First-principles data

vdW-DF run on monoclinic AgAuSe2 in C2/m, No. 12 (remark: doubtful: it relaxed to a cell whose proportions differ from the given one's by over 8%) finished: density of states N(E) averaged over approximately EF ± 0.2 eV = 0.130 states/eV per atom
r2SCAN+rVV10 run on calcium hydroxide (0001)/molybdenum(110) stack (remark: carriers leaked into the film; this method missed its lab check) finished: out-of-plane high-frequency dielectric constant of the film = 2.49
r2SCAN run on rhombohedral YCu3S3 in R-3, No. 148 finished: elastic shear modulus = 38 GPa, elastic modulus = 100 GPa
optB86b-vdW run on tetragonal V3Cu2 in I4/mmm, No. 139 finished: density of states N(E) averaged over approximately EF ± 0.2 eV = 0.753 states/eV per atom
r2SCAN+rVV10 run on orthorhombic NbPd3Te3 in Pmmn, No. 59 finished: cell volume per atom = 22.1 Å³ per atom
r2SCAN+rVV10 run on monoclinic Cs2SnSe3 in C2/m, No. 12 finished: me*[010] = 0.71 m0, effective electron mass at 4° to the [10−1] direction = 1.1 m0, effective electron mass at 18° to the [101] direction = 1.9 m0
r2SCAN+U run on hexagonal potassium hexafluoromanganate(IV) in P6_3mc, No. 186, (10-10) slab, terminated by half a plane of K, with F beneath finished: computed surface band gap = 4.08 eV
PET-OMat-S (machine-learned potential) run on tetragonal LaCoP in I4_1md, No. 109 finished: lowest ω_opt(Γ) (< 0 if imaginary) = 84.02 cm⁻¹
r2SCAN run on tetragonal La6SnBi in P4/mmm, No. 123, (0 0 1) slab, terminated by 2 La, with LaSn beneath and, on the other side, LaBi-terminated, with 2 La beneath finished: averaged surface energy E_surf = 0.72 J m-2, average of the principal surface stresses (mean of both faces, tension positive) = 1.5 N/m
r2SCAN run on rhombohedral V4SiGe3 in R3, No. 146 finished: density = 6.708 g/cc, avg. NN distance rNN = 2.430 Å, lattice constant a = 6.824 Å, cell length c = 8.280 Å, mean Ge–neighbor distance (13 nearest neighbors) = 2.764 Å, mean Si–neighbor distance (13 nearest neighbors) = 2.755 Å
HSE06 run on tetragonal BaPdGeSi2 in I4mm, No. 107, Pb_{Ge}, site fraction 1/5 (remark: doubtful: it includes the strain energy of another functional's geometry) finished: substitution energy = 0.49 eV
r2SCAN run on monoclinic Ag2Cr2SbS6 in C2/m, No. 12 finished: average on-site harmonic force constant for silver = 82 N/m, average on-site harmonic force constant for chromium = 199 N/m, average on-site harmonic force constant for antimony = 160 N/m, average on-site harmonic force constant for sulfur = 140 N/m
r2SCAN shifted to the HSE06 gap run on orthorhombic AgBiPdS3 in P2_12_12_1, No. 19 finished: long-wavelength refractive index = 3.40, optical permittivity ε_opt = 11.6, n(589 nm) = 3.95, Δn (long-wavelength limit) = 0.456, birefringence value (Δn) at λ = 589 nm = 1.219, absorption threshold for vertical transitions at α = 1 μm⁻¹ = 1.57 eV
r2SCAN run on monoclinic Cs16Hg7BeI8Br24 in Cm, No. 8, (0 0 1) slab finished: E_surf = 0.07 J m-2
r2SCAN+U run on cubic Bi4Mn6O19 in I23, No. 197 finished: site-resolved magnetic moment (Mn) = 2.58 Bohr magnetons
r2SCAN run on chalcopyrite CdSiAs2 in I-42d finished: hole effective mass in the Fröhlich model = 0.22 m0, me* (Fröhlich model) = 0.077 m0
r2SCAN run on Nb14MoZn in P4/mmm finished: spectral width of the hyperbolic regime = 0.00 eV, ⟨ε2^inter⟩ (800–2500 nm) = 62
r2SCAN with spin–orbit coupling run on tetragonal Cu3AsSe4 in I-42m, No. 121, hole transport (remark: The undoped crystal's own electrons and holes change the coefficient by 10 μV/K or more up to 10²¹ per cm³ at 300 K, up to 10²¹ at 600 K and up to 10²¹ at 900 K, and the second set's often at heavier doping and lower temperature too. Those values hang on the overlap, and on giving electrons and holes the same relaxation time. r2SCAN can close a real gap. HSE06 gives these bands no gap) finished: maximum power factor per unit relaxation time (PF/τ) at 300 K = 4.4 ×10¹⁰ W/(m K² s), maximum power factor per unit relaxation time (PF/τ) at 600 K = 15 ×10¹⁰ W/(m K² s), maximum power factor per unit relaxation time (PF/τ) at 900 K = 26 ×10¹⁰ W/(m K² s)
optB88-vdW run on orthorhombic Tl2Ga2SeTe3 in Fmm2, No. 42 finished: computed bandgap = 0.33 eV
PBEsol run on tetragonal Y3AgZn2 in P4/mmm, No. 123, (1 1 0) slab, 5.0 Å thick film finished: workfunction = 3.30 eV
r2SCAN with HSE06's shift run on melt-quenched amorphous silicon aluminum zirconium yttrium oxynitride (Si0.7Al0.13Zr0.09Y0.08O0.987N0.605) (remark: a learned potential made the glass) finished: computed Tauc gap = 4.326 eV, n at 633 nm = 1.854
r2SCAN run on Cs(NO3)2 in C2/c finished: cell volume per atom = 16.9 Å³ per atom
r2SCAN with HSE06 band edges run on CuAu-ordered copper indium sulfide in P-4m2, No. 115, substitutional vanadium impurity at the Cu site (remark: further charges may be stable) finished: emission FWHM at 300 K for hole capture in charge state +1 = 0.30 eV
r2SCAN+rVV10 with HSE06 band edges run on Hf2N2S(0001) on indium nitride (0001)B, fit 2 finished: valence band discontinuity ΔEv (positive if higher in Hf2N2S) = 0.719 eV, conduction band discontinuity ΔEc (positive if higher in Hf2N2S) = 1.78 eV